First-principles data

[r2SCAN meta-GGA] Ti₄Co₂Pt₃ [P3̄m1, #164]: slope of ln(magnetic moment) vs. ln(volume) = 0.37, bulk modulus under hydrostatic loading = 181 GPa
[r2SCAN meta-GGA] Sc₃P₂Te [P3̄m1, #164]: bulk modulus = 90 GPa
[r²SCAN with HSE06 band edges] CaFe2O4-type SrY₂O₄, Sr antisite on the Y site (Sr_Y), Wyckoff 4c, x = 0.08, y = 0.25, z = 0.39 (remark: further charges may be stable): free-to-bound emission linewidth at 300 K (electron capture in charge state 0) = 0.60 eV
[r2SCAN meta-GGA] EuAg [Pnma, #62]: interband contribution to ε_2 at 0.5 eV = 60, interband contribution to ε_2 at 0.75 eV = 39, interband contribution to ε_2 at 1 eV = 32, interband contribution to ε_2 at 1.25 eV = 24, interband contribution to ε_2 at 1.5 eV = 19, interband contribution to ε_2 at 2 eV = 12